DFT results

1. ThOSe in P4/nmm, No. 129, holes: HSE06 + spin-orbit coupling thermoelectric power at 600 K and a carrier density of 1e+18 cm⁻³ 493 uV/K, thermoelectric power at 600 K and a carrier density of 1e+19 cm⁻³ 301 uV/K, thermoelectric power at 600 K and a carrier density of 1e+20 cm⁻³ 150 uV/K, thermoelectric power at 600 K and a carrier density of 1e+21 cm⁻³ 53 uV/K
2. In2Sc4O in I4/mmm, No. 139: Boltzmann equation in r2SCAN fractional contribution of intermode tunnelling to κph at room temperature from the phonon Boltzmann equation in r2SCAN 2.08 %, ⟨Γ/ω⟩ (phonon BTE, r2SCAN, 300 K) 1.67 %